a crystalline NbC gate on a-ZrO2, interfacial oxygen 7 nm⁻² was studied in r2SCAN with HSE06 band edges (remark: a learned potential made the glass; doubtful), where its hole Schottky barrier equals 3.739 eV.
Within r2SCAN with HSE06 band edges, InGaP2 (110) covered by Mo2C (remark: this method failed a lab check: a barrier's change between two contacts on one III–V crystal; this method failed a lab check: a barrier's change between two nitrides or other such compounds on Si or Ge) is found to have an electron Schottky barrier of 0.59 eV and a hole Schottky barrier of 1.14 eV.
Within r2SCAN, La2Au2Zn (C2/m) is found to have a calculated SOC-corrected band gap of 0.00 eV.
Within r2SCAN, Li2ZnH4 (Pnma) is found to have an EFG tensor eigenvalue Vzz for Zn of -3.47 ×10²¹ V/m², an asymmetry parameter of the electric field gradient at Zn of 0.79, a magnitude of e²qQ/h at the Zn site of 10.2 MHz and a Zn NQR frequency ν_NQR (highest line) of 2.80 MHz.